VS3 in Cmcm, orthorhombic / PBEsol+DMFT (remark: not the ground state) / Sommerfeld coefficient γ: 8.076 mJ/(mol K²)
LaMg3Pd2 in P6/mmm / r2SCAN / E_hull: 20 meV/atom / cohesion energy: 3.46 eV atom⁻¹ / DOS at E_F: 0.62 per eV per atom / γ_bare: 8.76 mJ/(mol K²) / density: 5.51 g/cm^3
β-nickel oxalate (NiC2O4) / r²SCAN+U / Cv (T = 50 K): 11.9 J/(mol K) / Cv (T = 100 K): 39.2 J/(mol K) / Cv (T = 200 K): 78.4 J/(mol K) / Cv (T = 298 K): 101.5 J/(mol K) / Cv (T = 600 K): 139.3 J/(mol K) / Cv (T = 1000 K): 158.2 J/(mol K)
CrFeRh4Ga2 in P4/mmm, tetragonal / r2SCAN / E_hull: 0.0 meV/atom / cohesion energy: 4.98 eV atom⁻¹ / DOS at E_F: 0.24 per eV per atom / γ_bare: 4.56 mJ/(mol K²) / density: 10.13 g/cm^3
LaMgNi2Ge2 in P-3m1, trigonal / r2SCAN / E_hull: 15 meV/atom / cohesion energy: 4.40 eV atom⁻¹ / DOS at E_F: 0.63 per eV per atom / γ_bare: 8.94 mJ/(mol K²) / density: 6.68 g/cm^3
Li3Mn2NpS6 in C2/m / r2SCAN / E_hull: 11 meV/atom / cohesion energy: 4.20 eV atom⁻¹ / DOS at E_F: 0.45 per eV per atom / γ_bare: 12.6 mJ/(mol K²) / density: 4.29 g/cm^3 / formation energy per atom including spin-orbit coupling: -1.420 eV atom⁻¹
Y2GeO4(CO3) in P-1, triclinic / r2SCAN / entropy of lattice vibrations at 50 K: 10 J/(mol K) / entropy of lattice vibrations at 100 K: 45 J/(mol K) / entropy of lattice vibrations at 200 K: 125 J/(mol K) / entropy of lattice vibrations at 298 K: 194 J/(mol K) / entropy of lattice vibrations at 600 K: 344 J/(mol K) / entropy of lattice vibrations at 1000 K: 473 J/(mol K)
AgNiF6 in R-3, rhombohedral / r²SCAN+U / Cv (T = 50 K): 30.4 J/(mol K) / Cv (T = 100 K): 80.8 J/(mol K) / Cv (T = 200 K): 142.4 J/(mol K) / Cv (T = 298 K): 168.0 J/(mol K) / Cv (T = 600 K): 190.4 J/(mol K) / Cv (T = 1000 K): 196.0 J/(mol K)
LiNi2AsP in Cmcm / PBEsol+DMFT / Sommerfeld coefficient γ: 7.405 mJ/(mol K²)
ScRh2Bi in Fm-3m, cubic / r2SCAN / E_hull: 115 meV/atom / cohesion energy: 4.87 eV atom⁻¹ / DOS at E_F: 1.30 per eV per atom / γ_bare: 12.24 mJ/(mol K²) / density: 10.89 g/cm^3 / formation energy per atom including spin-orbit coupling: -0.514 eV atom⁻¹
SrYRh2In4 in Amm2, orthorhombic / r2SCAN / E_hull: 42 meV/atom / cohesion energy: 3.94 eV atom⁻¹ / DOS at E_F: 0.49 per eV per atom / γ_bare: 9.36 mJ/(mol K²) / density: 7.72 g/cm^3
La2Pt4Ga3Si in P-4m2, tetragonal / r2SCAN / E_hull: 18 meV/atom / cohesion energy: 5.47 eV atom⁻¹ / DOS at E_F: 0.53 per eV per atom / γ_bare: 12.4 mJ/(mol K²) / density: 11.19 g/cm^3 / formation energy per atom including spin-orbit coupling: -1.079 eV atom⁻¹